Computed values

Within HSE, Al2SbP (space group P-4m2) is found to have a theoretical min. direct gap of 1.23 eV, a theoretical band gap in the presence of spin-orbit coupling of 1.05 eV and a theoretical SOC-corrected minimum direct gap of 1.05 eV.
Within HSE, Cs₂Sc₂HfSe₆ (space group C2/m, No. 12) is found to have a theoretical min. direct gap of 2.79 eV, a theoretical band gap in the presence of spin-orbit coupling of 1.83 eV and a theoretical SOC-corrected minimum direct gap of 2.63 eV.
CoPaTe₂ (space group R3m, No. 160) was studied in r2SCAN+rVV10, where its theoretical min. direct gap equals 0.58 eV and its theoretical band gap in the presence of spin-orbit coupling equals 0.45 eV.
Within r²SCAN, Li₂CaGeO₄ (space group I-42m, No. 121) is found to have a theoretical min. direct gap of 5.21 eV.
Within HSE, K₅Ag₆TbCu₂F₃₂ (space group P2, No. 3) (remark: 4f levels left out) is found to have a theoretical min. direct gap of 3.74 eV.
As₂Se₂S (space group P-1, No. 2) was studied in r2SCAN+rVV10, where its theoretical min. direct gap equals 0.73 eV.
ordered AlSb₀.₂₅P₀.₇₅ (space group P-43m, No. 215) was studied in HSE, where its theoretical min. direct gap equals 1.22 eV, its theoretical band gap in the presence of spin-orbit coupling equals 1.11 eV, its mass density equals 2.97 g/cc and its ΔE vs. competing phases equals 65 meV per atom.
Within HSE, C₃H₇NO₅ (space group P2₁/c, No. 14) is found to have a theoretical min. direct gap of 6.59 eV and a theoretical band gap in the presence of spin-orbit coupling of 6.57 eV.
SrZrBr₆ (space group C2/m, No. 12) was studied in HSE, where its theoretical min. direct gap equals 3.79 eV, its theoretical band gap in the presence of spin-orbit coupling equals 3.52 eV and its theoretical SOC-corrected minimum direct gap equals 3.72 eV.
BiInF₈ (space group C2/m, No. 12) was studied in HSE06+D3, where its theoretical min. direct gap equals 5.07 eV, its theoretical band gap in the presence of spin-orbit coupling equals 5.09 eV, its mass density equals 4.39 g/cc and its ΔE vs. competing phases equals 14 meV per atom.
Within HSE, Li₂SrSbH (space group Cmcm, No. 63) is found to have a theoretical min. direct gap of 1.75 eV, a theoretical band gap in the presence of spin-orbit coupling of 1.47 eV and a theoretical SOC-corrected minimum direct gap of 1.63 eV.
Within GW (G₀W₀@r2SCAN), cubic Na₂WO₄ is found to have a theoretical min. direct gap of 7.87 eV, a QP weight at the VBM of 0.77, a quasiparticle residue at the bottom of the conduction band of 0.86, a theoretical band gap in the presence of spin-orbit coupling of 7.85 eV and a theoretical SOC-corrected minimum direct gap of 7.85 eV.
Within HSE, CaZnF₄ (space group Cmc2₁, No. 36) is found to have a theoretical min. direct gap of 7.18 eV and a theoretical band gap in the presence of spin-orbit coupling of 6.87 eV.
Within HSE, Ba2HfO4 (space group I4/mmm) is found to have a theoretical min. direct gap of 5.05 eV and a theoretical band gap in the presence of spin-orbit coupling of 4.85 eV.
Within HSE, AlIrO₃ (space group P6₃/mmc, No. 194) is found to have a theoretical min. direct gap of 4.01 eV, a theoretical band gap in the presence of spin-orbit coupling of 3.90 eV, a mass density of 9.00 g/cc and a ΔE vs. competing phases of 52 meV per atom.
Within HSE, VBrCl₃ (space group P2₁/m, No. 11) is found to have a theoretical min. direct gap of 1.95 eV.
TaTeBr9 (space group P21/m) was studied in r2SCAN+rVV10, where its theoretical min. direct gap equals 2.24 eV and its theoretical band gap in the presence of spin-orbit coupling equals 2.09 eV.
Within HSE, ZnBeTe₂ (space group Pna2₁, No. 33) is found to have a theoretical min. direct gap of 2.76 eV, a theoretical band gap in the presence of spin-orbit coupling of 2.44 eV and a theoretical SOC-corrected minimum direct gap of 2.44 eV.
C₃H₃O₂Br (space group Cmc2₁, No. 36) was studied in r2SCAN+rVV10, where its theoretical min. direct gap equals 3.23 eV.
KAlP₂S₆ (space group Fdd2, No. 43) was studied in HSE, where its theoretical min. direct gap equals 3.62 eV and its theoretical band gap in the presence of spin-orbit coupling equals 3.55 eV.
Co10Ge3O16 (space group R-3m) was studied in HSE, where its theoretical min. direct gap equals 3.27 eV.
NH6AsO4 (space group I-42d) was studied in SCAN, where its theoretical min. direct gap equals 5.06 eV.
Within HSE, Ca₅Au₂N₄ (space group P4/ncc, No. 130) is found to have a theoretical min. direct gap of 1.16 eV.
NaLi₂AgS₂ (space group Ibam, No. 72) was studied in HSE, where its theoretical min. direct gap equals 3.57 eV and its theoretical band gap in the presence of spin-orbit coupling equals 3.46 eV.
HfP₂O₆Cl₂ (space group P-3m1, No. 164) was studied in HSE, where its theoretical min. direct gap equals 6.41 eV, its theoretical band gap in the presence of spin-orbit coupling equals 6.22 eV and its theoretical SOC-corrected minimum direct gap equals 6.34 eV.
Within HSE, Cu₂CdGeTe₂S₂ (space group C2, No. 5) is found to have a theoretical min. direct gap of 1.04 eV.
Rb₂AuSbS₄ (space group Pbcm, No. 57) was studied in HSE, where its theoretical min. direct gap equals 2.48 eV, its theoretical band gap in the presence of spin-orbit coupling equals 2.37 eV and its theoretical SOC-corrected minimum direct gap equals 2.45 eV.
Within HSE, Ag₃Cu₂PuO₆ (space group C2/m, No. 12) is found to have a theoretical min. direct gap of 2.31 eV.
BaYScO₄ (space group Pnma, No. 62) was studied in HSE, where its theoretical min. direct gap equals 4.66 eV and its theoretical band gap in the presence of spin-orbit coupling equals 4.65 eV.
ordered Sr₀.₂Ca₀.₈Se (space group C2/m, No. 12) was studied in HSE, where its theoretical min. direct gap equals 3.56 eV, its theoretical band gap in the presence of spin-orbit coupling equals 2.83 eV and its theoretical SOC-corrected minimum direct gap equals 3.44 eV.
C₁₄H₁₃BrN₂O₂S (space group P-1, No. 2) was studied in HSE, where its theoretical min. direct gap equals 3.75 eV and its theoretical band gap in the presence of spin-orbit coupling equals 3.71 eV.
Within HSE, C₆H₆ClN₅ (space group P2₁, No. 4) is found to have a theoretical min. direct gap of 3.94 eV and a theoretical band gap in the presence of spin-orbit coupling of 3.92 eV.